DFT results

Within r2SCAN+rVV10, TaNi₂Te₂Se [P2₁/m, #11] is found to have an imaginary dielectric function ε_2 (interband only) at 3 eV of 10 and an imaginary dielectric function ε_2 (interband only) at 5 eV of 7.9.
Within DFT (r2SCAN), La₅Ru₃Ga₂ [I2₁3, #199] is found to have an imaginary dielectric function ε_2 (interband only) at 3 eV of 18 and an imaginary dielectric function ε_2 (interband only) at 5 eV of 8.1.
Within DFT (r2SCAN), Zr₈Rh₃Ag [P4/mmm, #123] is found to have an imaginary dielectric function ε_2 (interband only) at 3 eV of 15 and an imaginary dielectric function ε_2 (interband only) at 5 eV of 9.9.
Within DFT (r2SCAN), Ba₂Cu₂Zn₃ [C2/m, #12] is found to have an imaginary dielectric function ε_2 (interband only) at 3 eV of 8.6 and an imaginary dielectric function ε_2 (interband only) at 5 eV of 4.0.
RhIrZn₄Si₂ [P6̄m2, #187] was studied in DFT (r2SCAN), where its imaginary dielectric function ε_2 (interband only) at 3 eV equals 16 and its imaginary dielectric function ε_2 (interband only) at 5 eV equals 9.3.
Sc₄Mg₅Hf [P4/mmm, #123] was studied in DFT (r2SCAN), where its imaginary dielectric function ε_2 (interband only) at 0.5 eV equals 42, its imaginary dielectric function ε_2 (interband only) at 0.75 eV equals 25, its imaginary dielectric function ε_2 (interband only) at 1 eV equals 19, its imaginary dielectric function ε_2 (interband only) at 1.25 eV equals 22, its imaginary dielectric function ε_2 (interband only) at 1.5 eV equals 23 and its imaginary dielectric function ε_2 (interband only) at 2 eV equals 20.
Within DFT (r2SCAN), CaRh₂GeSi [P4/nmm, #129] is found to have an imaginary dielectric function ε_2 (interband only) at 0.5 eV of 76, an imaginary dielectric function ε_2 (interband only) at 0.75 eV of 62, an imaginary dielectric function ε_2 (interband only) at 1 eV of 43, an imaginary dielectric function ε_2 (interband only) at 1.25 eV of 32, an imaginary dielectric function ε_2 (interband only) at 1.5 eV of 28 and an imaginary dielectric function ε_2 (interband only) at 2 eV of 12.
SrNi₂Rh [R3m, #160] was studied in DFT (r2SCAN), where its imaginary dielectric function ε_2 (interband only) at 0.5 eV equals 44, its imaginary dielectric function ε_2 (interband only) at 0.75 eV equals 30, its imaginary dielectric function ε_2 (interband only) at 1 eV equals 31, its imaginary dielectric function ε_2 (interband only) at 1.25 eV equals 33, its imaginary dielectric function ε_2 (interband only) at 1.5 eV equals 24 and its imaginary dielectric function ε_2 (interband only) at 2 eV equals 14.